Al3 Na1 O11 Si3 (space group No. 14) | diffusion Monte Carlo on cohesion (with LDA's fixed nodes) | cohesive energy E_coh from diffusion quantum Monte Carlo: 6.25 eV per atom
MgCuP (space group P4/nmm) | hybrid DFT (HSE06) | calculated electronic band gap: 0.7 eV